- AgCu2S2O10 in C2/m, -2% uniaxial strain along [010]: r²SCAN longest S bond length in the first coordination shell 1.496 Å, average strain perpendicular to the loading direction 0.440 %
- Cd₆SSeTe₈Zn₄ in P1, triclinic, ε_biax = +0.5% in the (001) plane: r²SCAN longest S bond length in the first coordination shell 2.604 Å, lattice strain Δd/d_0 of the (001) planes -0.547 %